{"compound": "AlPtMgBa", "space_group": "R3m", "method": "DFT (r2SCAN)", "hull distance [meV atom⁻¹]": 97, "cohesive energy (E_coh) [eV/atom]": 3.90, "density of states at the Fermi level [per eV per atom]": 0.49, "bare electronic specific heat coefficient γ [mJ/(mol K²)]": 4.60, "mass density [g/cc]": 5.94, "ΔEf with SOC [eV/atom]": -0.632}
{"compound": "Ga4Pt3RhY2", "space_group": "P-4m2", "method": "DFT (r2SCAN)", "hull distance [meV atom⁻¹]": 11, "cohesive energy (E_coh) [eV/atom]": 5.24, "density of states at the Fermi level [per eV per atom]": 0.61, "bare electronic specific heat coefficient γ [mJ/(mol K²)]": 14.5, "mass density [g/cc]": 10.47, "ΔEf with SOC [eV/atom]": -1.019}
{"compound": "SnIr5Mn2B2", "space_group": "P4/mbm", "method": "DFT (r2SCAN)", "hull distance [meV atom⁻¹]": 23, "cohesive energy (E_coh) [eV/atom]": 6.13, "density of states at the Fermi level [per eV per atom]": 0.17, "bare electronic specific heat coefficient γ [mJ/(mol K²)]": 4.0, "mass density [g/cc]": 14.82, "ΔEf with SOC [eV/atom]": -0.332}
{"compound": "Zn2Cu2La3P4", "space_group": "P-3m1", "method": "DFT (r2SCAN)", "hull distance [meV atom⁻¹]": 87, "cohesive energy (E_coh) [eV/atom]": 4.29, "density of states at the Fermi level [per eV per atom]": 0.66, "bare electronic specific heat coefficient γ [mJ/(mol K²)]": 17.2, "mass density [g/cc]": 6.04}
{"compound": "NiSrC", "space_group": "P4/nmm", "method": "r2SCAN+rVV10", "hull distance [meV atom⁻¹]": 248, "cohesive energy (E_coh) [eV/atom]": 4.76, "density of states at the Fermi level [per eV per atom]": 0.45, "bare electronic specific heat coefficient γ [mJ/(mol K²)]": 3.18, "mass density [g/cc]": 4.97}
{"compound": "Sn3Y10Sb3", "space_group": "P-62m", "method": "DFT (r2SCAN)", "hull distance [meV atom⁻¹]": 0.0, "cohesive energy (E_coh) [eV/atom]": 4.65, "density of states at the Fermi level [per eV per atom]": 0.64, "bare electronic specific heat coefficient γ [mJ/(mol K²)]": 24.2, "mass density [g/cc]": 5.94, "ΔEf with SOC [eV/atom]": -0.983}
{"compound": "Cu2MgO4", "space_group": "Imma", "method": "DFT (r2SCAN)", "hull distance [meV atom⁻¹]": 129, "cohesive energy (E_coh) [eV/atom]": 4.15, "density of states at the Fermi level [per eV per atom]": 0.33, "bare electronic specific heat coefficient γ [mJ/(mol K²)]": 5.53, "mass density [g/cc]": 5.18}
{"compound": "Fe2YO4", "space_group": "C2/m", "method": "r2SCAN+U", "hull distance [meV atom⁻¹]": 62, "density of states at the Fermi level [per eV per atom]": 0.16, "bare electronic specific heat coefficient γ [mJ/(mol K²)]": 2.66, "mass density [g/cc]": 4.97}
{"compound": "In2ZnAg", "space_group": "R-3m", "method": "DFT (r2SCAN)", "hull distance [meV atom⁻¹]": 98, "cohesive energy (E_coh) [eV/atom]": 2.24, "density of states at the Fermi level [per eV per atom]": 0.29, "bare electronic specific heat coefficient γ [mJ/(mol K²)]": 2.76, "mass density [g/cc]": 8.12}
{"compound": "Sc6As3TeS2", "space_group": "C2/m", "method": "DFT (r2SCAN)", "hull distance [meV atom⁻¹]": 52, "cohesive energy (E_coh) [eV/atom]": 5.13, "density of states at the Fermi level [per eV per atom]": 0.39, "bare electronic specific heat coefficient γ [mJ/(mol K²)]": 11.0, "mass density [g/cc]": 4.65, "ΔEf with SOC [eV/atom]": -1.714}
{"compound": "CsP2SeO8", "space_group": "C2/m", "method": "DFT (r2SCAN)", "hull distance [meV atom⁻¹]": 96, "cohesive energy (E_coh) [eV/atom]": 4.45, "density of states at the Fermi level [per eV per atom]": 0.20, "bare electronic specific heat coefficient γ [mJ/(mol K²)]": 5.5, "mass density [g/cc]": 3.69}
{"compound": "UBeAcN3", "space_group": "P2_1/m", "method": "DFT (r2SCAN)", "hull distance [meV atom⁻¹]": 32, "cohesive energy (E_coh) [eV/atom]": 5.93, "density of states at the Fermi level [per eV per atom]": 0.13, "bare electronic specific heat coefficient γ [mJ/(mol K²)]": 1.86, "mass density [g/cc]": 9.44, "ΔEf with SOC [eV/atom]": -1.419}
{"compound": "MnAg2SrS4", "space_group": "I-42m", "method": "DFT (r2SCAN)", "hull distance [meV atom⁻¹]": 80, "cohesive energy (E_coh) [eV/atom]": 3.70, "density of states at the Fermi level [per eV per atom]": 0.36, "bare electronic specific heat coefficient γ [mJ/(mol K²)]": 6.88, "mass density [g/cc]": 4.65}
{"compound": "La2Ni4GaGe3", "space_group": "P-4m2", "method": "DFT (r2SCAN)", "hull distance [meV atom⁻¹]": 0.0, "cohesive energy (E_coh) [eV/atom]": 4.78, "density of states at the Fermi level [per eV per atom]": 0.70, "bare electronic specific heat coefficient γ [mJ/(mol K²)]": 16.6, "mass density [g/cc]": 7.77}
{"compound": "Ti4V4Mo3", "space_group": "C2/m", "method": "DFT (r2SCAN)", "hull distance [meV atom⁻¹]": 44, "cohesive energy (E_coh) [eV/atom]": 4.98, "density of states at the Fermi level [per eV per atom]": 1.07, "bare electronic specific heat coefficient γ [mJ/(mol K²)]": 27.6, "mass density [g/cc]": 6.74}
{"compound": "Sr2InGa", "space_group": "P21/m", "method": "DFT (r2SCAN)", "hull distance [meV atom⁻¹]": 22, "cohesive energy (E_coh) [eV/atom]": 2.72, "density of states at the Fermi level [per eV per atom]": 0.14, "bare electronic specific heat coefficient γ [mJ/(mol K²)]": 1.36, "mass density [g/cc]": 4.48}